Calculated properties

1. Sr4Ti3O10 (space group I4/mmm): derived from perturbation theory for the dielectric response (r2SCAN) largest principal refractive index 2.27, largest principal Born charge of Ti 7.05 e
2. TlSe-type thallium indium diselenide: derived from perturbation theory for the dielectric response (r2SCAN) largest principal refractive index 3.00, mean Born charge of In 2.85 e